Calculated properties

Within r2SCAN meta-GGA, Li₂InBS₄ (I4̄, no. 82) is found to have a unit cell volume (Z = 2) of 301.2 Å³ and a volume per atom of 18.82 Å³.

CdInGaSnP₄ (P222, no. 16) was studied in r2SCAN+rVV10, where its unit cell volume (Z = 1) equals 191.0 Å³.

Within PET-MAD-S 1.6 (machine-learned potential), SrAu₂GaSn (I4̄m2, no. 119) is found to have a cell volume V of 235.9 Å³ and a number of atoms in the cell of 10.

ZnSnPAs (I2₁2₁2₁, no. 24) was studied in PET-MAD-S 1.6+D3(BJ) (machine-learned potential), where its unit cell volume (16 atoms) equals 376.7 Å³.

Within r2SCAN+SOC, A15 Ta₃Sn is found to have a conventional cell volume (8 atoms) of 148.2 Å³.

Ga2InAlAs4 (P3m1) was studied in GFN1-xTB (tight binding), where its cell volume V (8 atoms) equals 190.7 Å³.

Cs₂LiCoF₆ (P3̄m1, no. 164) was studied in LDA+U, where its unit cell volume (10 atoms) equals 151.3 Å³.

Zr₆CSb (R3̄, no. 148) was studied in HISS, where its conventional cell volume (hexagonal axes, Z = 3) equals 500.1 Å³.

B19 TiPd (Pmma) was studied in DFT (PBEsol), where its unit cell volume (4 atoms) equals 60.37 Å³.

Within r2SCAN meta-GGA, LuScC₃N₆ (R3, no. 146) is found to have a unit cell volume (hexagonal axes) of 474.1 Å³, a number of formula units Z of 3 and a volume per atom of 14.37 Å³.

Ti2Rh (I4/mmm) was studied in BEEF-vdW, where its unit cell volume equals 93.02 Å³, its number of atoms in the cell equals 6 and its volume per atom equals 15.50 Å³.

Ti₂Mn₄AlSi (P4/mmm, no. 123) was studied in r2SCAN meta-GGA, where its unit cell volume equals 107.0 Å³, its number of atoms in the cell equals 8 and its volume per atom equals 13.37 Å³.

Within MACE-MPA-0 (machine-learned potential), ZnO (P6₃mc, no. 186) is found to have a cell volume of 248.5 Å³ and a number of formula units Z of 10.

Within HSE06+D3, RaBa₃(PF₆)₈ (Amm2, no. 38) is found to have a cell volume V of 1766 Å³ and a number of atoms in the cell of 120.

Within r2SCAN+rVV10, AlAs (P4/nmm) is found to have a unit cell volume of 91.80 Å³ and a number of formula units Z of 2.

Within HSE06 hybrid DFT, MnSeO₄ (Cmcm, no. 63) is found to have a cell volume V of 322.8 Å³ and a number of atoms in the cell of 24.